Calculated properties

Within a fit to the RPA's screening (on r2SCAN's bands), As2BeSi in Pmc21, No. 26 is found to have an inverse range of the screening of 1.24 Å⁻¹. Within a fit to the RPA's screening (on r2SCAN's bands), tristrontium tungstate (Sr3WO6) in P21/c, No. 14 is found to have an inverse range of the screening of 1.39 Å⁻¹. Al4CdO7 in C2/c, No. 15 was studied in a fit to the RPA's screening (on r2SCAN's bands), where its inverse range of the screening equals 1.37 Å⁻¹.